First-principles data

[r²SCAN] Mo5Ge3C (P63/mcm, #193): unscreened intraband plasma energy = 3.17 eV, minimum unscreened plasma energy over polarizations = 2.45 eV, localized surface plasmon resonance quality factor −ε_1/ε_2 at 633 nm = 0.01, solar absorptance α_s (opaque) = 41 %, VLT (10 nm film) = 24 %, average interband ε₂ between 800 and 2500 nm = 48
[r²SCAN+U] Sr2FeRhO6 (Fm-3m, #225): elastic stiffness constant C11 = 304 GPa, elastic stiffness constant C12 = 106 GPa, elastic stiffness constant C44 = 87.3 GPa
[r²SCAN] Co3Pd4Ni (Pmm2, #25), [010] axis strained uniaxially by +1%: density of states N(E) averaged over approximately E_F ± 0.2 eV = 0.872 states/eV per atom, spin polarization near E_F = -71.65 %, highest spin moment of any atom = 2.175 μ_B
[GGA-PBEsol] HCdOF(100) surface (Pmn21, #31), 12.1-Å-thick slab: γ_surf = 0.7 J/m2
[r²SCAN] La2Y2Co (C2/m, #12): elastic stiffness constant C44 = 21.3 GPa, elastic stiffness constant C55 = 9.0 GPa, elastic stiffness constant C66 = 9.6 GPa, elastic stiffness constant C15 = 1.4 GPa, elastic stiffness constant C25 = 8.7 GPa, elastic stiffness constant C35 = 0.3 GPa
[r²SCAN] rutile TiO2: average high-frequency dielectric constant = 6.997, orientationally averaged refractive index in the long-wavelength limit = 2.645, birefringence n_∥ − n_⊥ relative to the optic axis = 0.229 [experimental value: electronic permittivity 7.3 (rutile, square of refractive index), refractive index 2.9 (rutile, larger of the two principal indices), size of the birefringence 0.29 (rutile, at 589 nm)]
[r²SCAN] Ta2CoIrSn2 (Pm): elastic stiffness constant C46 = -3.0 GPa
[r²SCAN] NiPtAl12 (P-1): cell parameter a = 4.804 angstrom, b-axis lattice constant = 5.616 angstrom, c lattice constant = 8.680 angstrom, D_calc = 4.534 g/cm3, average nearest-neighbor distance ⟨d_NN⟩ = 2.653 angstrom, min. Ni–1NN distance = 2.579 angstrom
[vdW-DF] NiAl3 (Pmmm), -0.8% biaxial strain in the (001) plane (remark: without LO-TO splitting): top zone-centre optical mode = 351 cm⁻¹
[r²SCAN+U] Fe5W(PO4)6 (P1, #1): zz component of the W electric-field-gradient tensor in its principal axis system = -34.3 ×10²¹ V/m², asymmetry parameter of the electric field gradient at W = 0.11
[r²SCAN] Cr5Mn (Cmmm, #65): bulk modulus = 72 GPa
[r²SCAN] CaSc2Zn3 (P4/mmm, #123): avg. Bader charge (Ca) = 1.28 e, avg. Bader charge (Sc) = 1.44 e, avg. Bader charge (Zn) = -1.39 e
[r²SCAN+rVV10] WMo3S8 (P-6m2): zz component of the W electric-field-gradient tensor in its principal axis system = -17.7 ×10²¹ V/m², asymmetry parameter of the electric field gradient at W = 0.00
[r²SCAN+rVV10] tetragonal BaNb7O9(001)/wurtz-stannite Cu2HgSiSe4(010): d_min (film–substrate) = 3.06 angstrom, interfacial dipole = -3.68 eV
[r²SCAN+U+rVV10] Rb2LiVCl6 (C2/m, #12): energy separation to the next valence band of the same spin = 0.00 eV
[r²SCAN] Ba7CaIr2O12 (R32): net magnetic moment μ = 0.1 μB per atom
[HSE] α-quartz SiO2 (P3221), S on O's site next to interstitial F (remark: F_i can rearrange into a lower defect): pair binding energy for S_O[+] + F_i[0] ⇌ (S_O–F_i)[+] (isolated defects minus complex) = 2.86 eV, pair binding energy for S_O[0] + F_i[0] ⇌ (S_O–F_i)[0] (isolated defects minus complex) = 2.11 eV, pair binding energy for S_O[0] + F_i[−] ⇌ (S_O–F_i)[−] (isolated defects minus complex) = 0.45 eV
[r²SCAN] MgCoNiAl (F-43m, #216): distance between the nearest cobalt and aluminum atoms = 2.53 angstrom, distance between the nearest magnesium and cobalt atoms = 2.53 angstrom, distance between the nearest magnesium and nickel atoms = 2.53 angstrom
[r²SCAN] SrBi15Ti12O48 (P1): effective density of states at the valence band edge at 300 K = 9.4e+19 per cm³, energy separation to the next valence band of the same spin = 0.03 eV, separation of the valence-band edges of the two spin channels = 0.03 eV
[r²SCAN] Sc3AlB4 (Pmmm, #47): unscreened intraband plasma energy = 3.94 eV, minimum unscreened plasma energy over polarizations = 3.36 eV, lowest bulk plasmon energy = 18.42 eV, solar absorptance α_s (opaque) = 51 %, VLT (10 nm film) = 33 %, bandwidth of hyperbolic dispersion = 0.00 eV
[r²SCAN] Sr2RhPdAl4 (Amm2, #38): formation energy per atom = -0.7 eV/atom
[r²SCAN and r²SCAN+rVV10] HfTiS6 (Pm) (remark: signs depend on the cell's orientation): electrooptic constant r31 = -0.17 pm/V, electrooptic constant r11 = 0.17 pm/V, electrooptic constant r53 = -0.11 pm/V, electrooptic constant r21 = 0.01 pm/V
[r²SCAN+rVV10] TiN(001)/Co(0001) interface: ideal work of separation = 2.66 J/m2, work of adhesion (lesser of the work of separation and twice the metal surface energy) = 2.66 J/m2, contact angle = 88 degrees, interlayer distance at the interface = 2.11 angstrom
[r²SCAN] ordered Mg1.5Zn0.5Ga (Ibam, #72): PDOS(E_F) of zinc 3d orbitals per eV per atom of Zn = 0.012, PDOS(E_F) of gallium 4s orbitals per eV per atom of Ga = 0.041, PDOS(E_F) of gallium 4p orbitals per eV per atom of Ga = 0.63